First-principles data

Compound & Space group & Method & Result \\
\hline
Na2Ca3BiO6 & C2/m & r²SCAN & quadrupole coupling size (Bi) 68.8 MHz; highest NQR line (Bi) 11.1 MHz \\
CaCrRh$_{2}$ & P4/mmm & r²SCAN & bulk modulus 115 GPa \\